Calculated properties

1. Hf4Fe2IrRh (P4/mmm): PBEsol+DMFT electronic heat capacity coefficient γ 37.848 mJ/(mol K²)
2. WCr2PtC (P4/mmm): PBEsol+DMFT electronic heat capacity coefficient γ 23.680 mJ/(mol K²)
3. C14 TiCr2 (P63/mmc), -3% biaxial strain in the (0001) plane: PBEsol+DMFT electronic heat capacity coefficient γ 6.474 mJ/(mol K²)
4. rhombohedral CoW (112̄0) (R3̄m), 5.4 Å slab: PBEsol+DMFT electronic heat capacity coefficient γ 11.930 mJ/(mol K²)